Calculated properties

We ran vdW-DF-cx on monoclinic Au2Cs2TeSe5 (C2, #5) (remark: doubtful: it includes the strain energy of another functional's geometry) and found that its mixing energy relative to CsAuSe3 and CsAuTe3 in the C2/c structure is -3.47 meV atom⁻¹.